formula & symmetry & theory & result \\
\hline
moganite (silicon(IV) oxide) & - & r2SCAN & volume of the conventional unit cell (36 atoms) 455.3 Å³ \\
trigonal TaWC & No. 156 & PBEsol & conventional cell volume 38.74 Å³; number of formula units Z 1 \\
PtAuZn2 & Pmmm & r2SCAN & unit cell volume 59.44 Å³; number of atoms in the cell 4; volume per atom 14.86 Å³ \\
W5Ge3Si7 & Fmm2 & MACE-MPA-0 (machine-learned potential) & unit-cell volume 840.5 Å³; number of formula units Z 4; volume per atom 14.01 Å³ \\
CuScTi2S6 & I41/amd & r2SCAN & unit cell volume 1545 Å³; number of formula units Z 8 \\
InAlO3 & R32 & PET-MAD-S 1.6+D3(BJ) (machine-learned potential) & unit-cell volume (hexagonal axes) 313.5 Å³; number of atoms in the cell 30 \\
rhombohedral Ga$_4$PBi$_3$ & No. 160 & PBEsol & cell volume V (hexagonal axes, 24 atoms) 687.3 Å³; volume per atom 28.64 Å³ \\
trigonal PtAuPb$_2$ & No. 164 & HSE06 & unit cell volume (Z = 1) 95.16 Å³; volume per atom 23.79 Å³ \\
rock salt lead monoselenide & No. 225 & PBE & conventional cell volume 239.5 Å³; number of formula units Z 4; volume per atom 29.94 Å³ \\
PbSrNb2O6 & P4/mmm & r2SCAN & volume of the conventional unit cell (10 atoms) 132.7 Å³ \\
Ca2Gd2NiMnO8 & Cm & r2SCAN+U & conventional cell volume (28 atoms) 338.0 Å³; volume per atom 12.07 Å³ \\
SnPtS2Te2 & Imm2 & r2SCAN & unit cell volume 640.2 Å³; number of atoms in the cell 24 \\